Calculated properties

- PdIn3 (I-4): r2SCAN unit-cell volume 691.5 Å³, number of atoms in the cell 32, volume per atom 21.61 Å³
- Bi2NiO5 (P2_1/c): r2SCAN+U+rVV10 conventional cell volume 410.9 Å³, number of formula units Z 4, volume per atom 12.84 Å³
- Ga4BiSb3 (P-43m): r2SCAN unit cell volume 236.9 Å³, number of formula units Z 1, volume per atom 29.61 Å³
- FrPbAt3 (R-3c): r2SCAN+rVV10 cell volume (hexagonal axes) 1555 Å³, number of atoms in the cell 30
- CaLaV2O6 (P2_1): r2SCAN+U cell volume (20 atoms) 229.8 Å³
- Ni7PtAl4 (Pm): r2SCAN volume of the unit cell 140.4 Å³, number of atoms in the cell 12
- TiRhIr2Al8 (P4/mmm): PET-OMat-S (machine-learned potential) unit-cell volume 214.9 Å³, number of atoms in the cell 12
- Hf4N3 (R3m): MACE-MPA-0 (machine-learned potential) unit cell volume (hexagonal axes, 21 atoms) 279.0 Å³, volume per atom 13.28 Å³
- rock-salt GeS (Fm-3m): CHGNet 0.3.0 (machine-learned potential) volume of the unit cell (8 atoms) 159.4 Å³
- In2GaAs3 (Imm2): r2SCAN cell volume (Z = 2) 317.7 Å³
- AuAg2Sn4 (C2/m): PET-OMAD-S (machine-learned potential) cell volume V (Z = 2) 316.2 Å³, volume per atom 22.59 Å³
- AuIrF7 (Imma): PBE volume of the unit cell 787.3 Å³, number of atoms in the cell 36, volume per atom 21.87 Å³
- C7H5Br2NO2 (P-1): HSE06+D3(BJ) unit-cell volume 417.0 Å³, number of atoms in the cell 34
- MgZn4STe4 (I-4): HSE06 volume of the conventional unit cell 555.5 Å³, number of formula units Z 2, volume per atom 27.77 Å³
- HfZrS4 (P-3m1): PET-OMAD-S+D3(BJ) (machine-learned potential) volume of the unit cell 122.0 Å³, number of atoms in the cell 6, volume per atom 20.34 Å³
- Sn2Si3Se6 (C2): HSE03 volume of the conventional unit cell (22 atoms) 531.0 Å³